Simulation summary

Formula, Symmetry, Functional, Result
In2Ti3TeO12, "P2, No. 3", DFT (r2SCAN), conventional cell volume 205.9 Å³; number of atoms in the cell 18; volume per atom 11.44 Å³
SnZr2WSe8, "P3m1, No. 156", optB88-vdW, unit-cell volume 301.8 Å³; number of atoms in the cell 12